Computed values

[r2SCAN] SrCs2H2F2 (space group I4/mmm, no. 139): total magnetic moment per atom = 0.0 μ_B/atom